r²SCAN+rVV10 predicts that the SiTe2(0001)/AlGaN2(010) [wurtzite (10-10)] interface, fit 2 (remark: this method failed a lab check: work of separation) has a work of separation of 0.461 J/m².
DFT-r2SCAN predicts that V2BiInO8 (I-4m2) has a volume of 13.2 Å³ per atom.
DFT-r2SCAN gives Y10Si6B (P-31m) a field gradient Vzz (Si) of 3.14 ×10²¹ V/m² and a field gradient's asymmetry (Si) of 0.03.
DFT-r2SCAN predicts that brannerite-type V2ZnO6 has a highest phonon frequency of 987 cm-1, a highest longitudinal phonon frequency at gamma of 987 cm-1, a mean phonon frequency of 398 cm-1, a Debye temperature of the mean phonon frequency of 763 K, a widest phonon gap of 0 cm-1 and a zero point energy of 74.0 meV/atom.
As measured, PuOBr (P4/nmm) has a density of 9.07 g/cm³ (tetragonal, 293 K). r²SCAN+U gives PuOBr (P4/nmm) an energy above hull of 0.0 meV/atom and a density of 8.56 g/cm³.
DFT-r2SCAN predicts that AgSr2O3 (Immm) has an interband ε2 (0.5 eV) of 0.00, an interband ε2 (0.75 eV) of 0.00, an interband ε2 (1 eV) of 0.00, an interband ε2 (1.25 eV) of 0.00, an interband ε2 (1.5 eV) of 0.00 and an interband ε2 (2 eV) of 0.05.
DFT-r2SCAN predicts that AuPdBa2 (P21/m) has a states at the Fermi level per eV per atom of its element (Ba 5d) of 0.76, a states at the Fermi level per eV per atom of its element (Pd 4d) of 0.097 and a states at the Fermi level per eV per atom of its element (Au 5d) of 0.036.
DFT-PBEsol gives GaW2C (P63/mmc) (pressurized to 3 GPa) a lowest optical phonon at the zone centre (negative if imaginary) of 61.29 cm⁻¹.
DFT-r2SCAN gives BeO2H2 (P212121) a field gradient Vzz (Be) of 0.07 ×10²¹ V/m², a field gradient's asymmetry (Be) of 0.55, a quadrupole coupling size (Be) of 0.089 MHz and a highest NQR line (Be) of 0.047 MHz.
r²SCAN+rVV10 predicts that AuLa3GeSe7 (P63) has an electron effective mass of 0.65 electron masses.
r²SCAN with HSE06 band edges predicts that a substitutional I impurity at the Se site (ISe) in RuAsSe (P21) (Wyck. 2a, frac. coords. 0.35 0.88 0.88, most defect-favoring growth limit) (remark: further charges may be stable) has a formation energy with Fermi level at valence band top (charge +1) of 1.01 eV and a formation energy with Fermi level at valence band top (charge 0) of 2.65 eV.
vdW-DF3-opt2 predicts that Cu4YBa2O8 (Cmmm) has an isotropic shear modulus of 45.7 GPa, an isotropic Young's modulus of 121 GPa, an isotropic Poisson's ratio of 0.328, an elastic constant C11 of 259 GPa, an elastic constant C12 of 80.6 GPa and an elastic constant C13 of 111 GPa.
r²SCAN+rVV10 with HSE06 band edges gives tetragonal ZrO2(001)/ZnSiN2(010) a valence offset (film less substrate) of -1.61 eV and a conduction offset (film less substrate) of -0.80 eV.
DFT-r2SCAN predicts that GaMg5Ca6 (Immm) has a bulk modulus of 28 GPa.
r²SCAN+rVV10 gives HfPu2Tl3Se6 (C2/m) a states at the Fermi level of 0.59 per eV per atom.
r²SCAN+SOC gives electron carriers in Sr2BN2F (Pnma) a highest power factor over relaxation time (with a coefficient of at least 100 microvolt per K, 300 K) of 2.8 ×10¹⁰ W/(m K² s).
rVV10 predicts that SnPbS2 (P21/m) has a formation energy of -0.63 eV per atom.
DFT-r2SCAN gives Ba2Pd5Ge4 (Cmce) a unscreened plasma energy of free electrons of 2.69 eV, a least unscreened plasma energy over polarisations of 2.10 eV, a lowest plasmon of 12.27 eV, a plasmonic quality −ε1/ε2 at 633 nm of 0.06, a sunlight absorbed by an opaque piece of 49 % and a daylight through a 10 nm film of 37 %.
DFT-PBEsol predicts that Al3NPAs (Imm2) (pressurized to 7.5 GPa) has a lowest optical phonon at the zone centre (negative if imaginary) of 81.53 cm⁻¹, a mean lattice thermal conductivity at 300 K of 17.82 W/(m K) and a mean lattice thermal conductivity at 300 K with a single isotope of each element of 17.83 W/(m K).
DFT-r2SCAN gives Be7CuLi (I41md) a formation energy of -0.02 eV per atom.
r²SCAN+SOC gives mobile holes (h⁺) in Ag2Y2Te3Se (Cm) (remark: The undoped crystal's own electrons and holes change the coefficient by 10 μV/K or more up to 10¹⁸ per cm³ at 900 K, and the second set's often at heavier doping and lower temperature too. Those values hang on the gap, and on giving electrons and holes the same relaxation time. r2SCAN usually makes a gap too narrow. HSE06 gives these bands a gap of 1.23 eV) a Seebeck coefficient at 600 K (doping 1e+18 per cm³) of 472 μV/K, a Seebeck coefficient at 600 K (doping 1e+19 per cm³) of 279 μV/K, a Seebeck coefficient at 600 K (doping 1e+20 per cm³) of 122 μV/K and a Seebeck coefficient at 600 K (doping 1e+21 per cm³) of 74 μV/K.
DFT-r2SCAN gives BiCaO2Cl (P21/m) (T/K = 600) a median free path (heat carriers) of 7.7 nm, a median speed (heat carriers) of 2.0 km/s and a median lifetime (heat carriers) of 4.1 ps.
DFT-r2SCAN gives Ga2AgAu2La (P-3m1) a resistivity times mean free path, ρλ (along c) of 35.16 10⁻¹⁶ Ω m².
DFT-HSE06 predicts that Pb4Te3Se (Pm-3m) has a formation energy of -0.48 eV per atom.
DFT-r2SCAN gives BaPr2ZnS5 (I4/mcm) a mean phonon frequency (Ba) of 72 cm-1, a mean phonon frequency (Pr) of 110 cm-1, a mean phonon frequency (Zn) of 159 cm-1 and a mean phonon frequency (S) of 211 cm-1.
PET-MAD-S 1.6 (machine-learned potential) predicts that Ga2AuAgSe4 (Aem2) has a volume of 25.0 Å³ per atom.
r²SCAN+U gives TiMnLa2O6 (P21/c) a mean Bader charge (La) of 2.15 e, a mean Bader charge (Mn) of 1.53 e, a mean Bader charge (Ti) of 2.35 e and a mean Bader charge (O) of -1.36 e.
r²SCAN with HSE06 band edges gives a Ge-on-Ga antisite (GeGa) in GaAgGeS4 (I-4) (under the most favorable growth conditions for the defect) a formation energy with Fermi level at valence band top (charge +1) of -1.20 eV, a formation energy with Fermi level at valence band top (charge 0) of 0.96 eV and a formation energy with Fermi level at valence band top (charge -1) of 3.18 eV.
DFT-r2SCAN gives a TiRh3/Ge(110) Schottky contact an interface energy of 0.10 J/m².
SCAN gives Hf2In2O7 (C2/m) (remark: doubtful: it includes the strain energy of another functional's geometry) a formation energy of -2.81 eV per atom.
r²SCAN+rVV10 predicts that (C6H10N2)Br2 (P-1) has an electrons per atom (filled shells, Br 4p) of 5.7 and a band centre from the valence band top (filled shells, Br 4p) of -0.64 eV.
r²SCAN+U gives AlCeCaGeO6 (R3) a density of 5.89 g/cm³ and an energy above competing phases of 45 meV/atom.